Computed values

- Zn5Se4S in R3m, Zn vacancy, site 3a at 0 0 0.2: r2SCAN with HSE06 band edges (remark: further charges may be stable) (1−/2−) thermodynamic transition level above the valence band edge 1.10 eV, (1−/2−) thermodynamic transition level below the conduction band edge 1.35 eV
- RhScF6 in R-3, Va_F defect: hybrid DFT (HSE06) (1+/0) thermodynamic transition level above the valence band edge 1.63 eV, (1+/0) thermodynamic transition level below the conduction band edge 2.69 eV, (0/1−) thermodynamic transition level above the valence band edge 4.05 eV, (0/1−) thermodynamic transition level below the conduction band edge 0.27 eV
- ZnHgSe2 in Pna2_1, H_i defect: DD-RSH-CAM (1+/0) thermodynamic transition level above the valence band edge 1.46 eV, (1+/0) thermodynamic transition level below the conduction band edge 0.00 eV
- HgMgSe2 in P-4m2, Hg_i defect: hybrid DFT (HSE06) (remark: further charges may be stable) (2+/1+) thermodynamic transition level above the valence band edge 1.47 eV, (2+/1+) thermodynamic transition level below the conduction band edge 0.04 eV, (1+/0) thermodynamic transition level above the valence band edge 1.50 eV, (1+/0) thermodynamic transition level below the conduction band edge 0.01 eV
- m-ZrO2, (Ti_Zr + O_i) complex: PBE0 (remark: the host may rearrange around Ti_Zr–O_i(-3)) (2−/3−) thermodynamic transition level above the valence band edge 4.38 eV
- MgCN2 in R-3m, H_i defect: hybrid DFT (HSE06) (1+/1−) thermodynamic transition level above the valence band edge 2.57 eV, (1+/1−) thermodynamic transition level below the conduction band edge 2.52 eV
- Mo4BiCs5O16 in C2/c, H_i defect: hybrid DFT (HSE06) (1+/1−) thermodynamic transition level above the valence band edge 3.81 eV, (1+/1−) thermodynamic transition level below the conduction band edge 1.06 eV
- Mg2NF in I41/amd, Mg vacancy: r2SCAN with HSE06 band edges (1−/2−) thermodynamic transition level above the valence band edge 1.90 eV, (1−/2−) thermodynamic transition level below the conduction band edge 1.70 eV
- zinc-blende CdTe in F-43m, Sb on Te's site: r2SCAN+rVV10 with HSE06 band edges (remark: further charges may be stable) (0/1−) thermodynamic transition level above the valence band edge 0.52 eV, (0/1−) thermodynamic transition level below the conduction band edge 1.05 eV; vs experimental value: CdTe (F-43m): defect level above the valence band = 0.29 eV (single crystal, for Sb, acceptor, Sb on Te site, high-temperature Hall effect), defect level above the valence band = 0.262 eV (single crystal, for Sb, acceptor, probably Sb on Te site, temperature-dependent conductivity)
- Hf18.18Si18.18O45.45N18.18 glass, N_i defect, mean of the individual site values: hybrid DFT (HSE06) (remark: this method failed its lab check in oxides; a learned potential made the glass) (1+/0) thermodynamic transition level above the valence band edge 1.92 eV, (1+/0) thermodynamic transition level below the conduction band edge 2.47 eV, (0/1−) thermodynamic transition level above the valence band edge 2.19 eV, (0/1−) thermodynamic transition level below the conduction band edge 2.20 eV, (2−/3−) thermodynamic transition level above the valence band edge 1.87 eV, (2−/3−) thermodynamic transition level below the conduction band edge 2.51 eV
- Ca4CN4 in Pnma, Va_N defect, 4c site (0.5, 0.25, 0.62): DD-RSH-CAM (remark: further charges may be stable) (3+/2+) thermodynamic transition level above the valence band edge 0.12 eV, (3+/2+) thermodynamic transition level below the conduction band edge 3.30 eV, (2+/1+) thermodynamic transition level above the valence band edge 1.49 eV, (2+/1+) thermodynamic transition level below the conduction band edge 1.93 eV
- K4B10O19H4 in C2/c, Cl_O defect, Wyckoff site 8f, x = 0.02, y = 0.21, z = 0.63: hybrid DFT (HSE06) (1+/1−) thermodynamic transition level above the valence band edge 4.86 eV, (1+/1−) thermodynamic transition level below the conduction band edge 2.15 eV
- ZnBeSi2As4 in I-4, Va_As defect: hybrid DFT (HSE06) (1+/0) thermodynamic transition level above the valence band edge 0.57 eV, (1+/0) thermodynamic transition level below the conduction band edge 1.19 eV, (0/1−) thermodynamic transition level above the valence band edge 0.74 eV, (0/1−) thermodynamic transition level below the conduction band edge 1.02 eV
- chalcopyrite SnCdAs2 in I-42d, Va_As defect: hybrid DFT (HSE06) (1+/0) thermodynamic transition level above the valence band edge 0.28 eV, (1+/0) thermodynamic transition level below the conduction band edge 0.00 eV
- InGaZnO₄ glass, niobium incorporated on the gallium site, site-averaged: hybrid DFT (HSE06) (remark: this method failed its lab check; a learned potential made the glass; only 2 of 6 sites gave a value) (2+/0) thermodynamic transition level above the valence band edge 3.12 eV, (2+/0) thermodynamic transition level below the conduction band edge -0.34 eV
- high-temperature WLa2O6, H_i defect: r2SCAN with HSE06 band edges (1+/0) thermodynamic transition level above the valence band edge 3.50 eV, (1+/0) thermodynamic transition level below the conduction band edge 0.84 eV